Formula & Space group & Method & Result \\
\hline
scheelite-type LuVO4 & I41/a & PET-OMAD-S+D3(BJ) (machine-learned potential) & unit cell volume 265.1 Å³; number of formula units Z 4 \\
Ga4As3Sb & #121 & r2SCAN & unit cell volume 386.9 Å³; number of formula units Z 2 \\
Ti3NbIn2 & #65 & r2SCAN & unit cell volume 441.8 Å³; number of formula units Z 4; volume per atom 18.41 Å³ \\
BaCaNI & R3m & r2SCAN & unit cell volume (hexagonal axes, Z = 3) 323.8 Å³ \\
vaterite-type GdBO3 & #15 & r2SCAN & unit cell volume (60 atoms) 679.2 Å³ \\
MgZn3O4 & Cm & SevenNet-0+D3(BJ) (machine-learned potential) & unit cell volume 193.5 Å³; number of formula units Z 2 \\
C6H6N10O10 & P21/c & r²SCAN+rVV10 & unit cell volume 671.4 Å³; number of formula units Z 2 \\
Hg4STe3 & #8 & r2SCAN & unit cell volume 528.8 Å³; number of formula units Z 2 \\
Ba3RhIn2 & C2/c & r2SCAN & unit cell volume (Z = 4) 918.0 Å³; volume per atom 38.25 Å³ \\
C49 HfSi2 & Cmcm & r2SCAN & unit cell volume 194.3 Å³; number of formula units Z 4 \\
GeSiO4 & F-43m & PBE & unit cell volume (24 atoms) 460.9 Å³ \\
Cu4Ag2PdIn3Sn2 & #6 & r2SCAN & unit cell volume 466.2 Å³; number of atoms in the cell 24; volume per atom 19.43 Å³ \\
AsSCl & #11 & rVV10 & unit cell volume 142.1 Å³; number of formula units Z 2 \\
Na4AgPd3O8 & C2/m & r2SCAN & unit cell volume (32 atoms) 381.8 Å³ \\
MoNbS4 & #187 & LDA & unit cell volume 105.0 Å³; number of formula units Z 1 \\
AgCuCdSnS4 & #82 & PET-OMat-S (machine-learned potential) & unit cell volume 374.0 Å³; number of atoms in the cell 16 \\